Computed values

Formula	Space group	Case	Method	Median v_g (heat carriers, lowest-κ direction) [km/s]	Median relaxation time of heat-carrying phonons along the lowest-κ direction [ps]
orthorhombic SrY2S4	Pnma	for T = 600 K	r²SCAN	1.9	4.2
trigonal KZnCrF6	P-31c	for T = 300 K	r2SCAN+U	1.3	5.7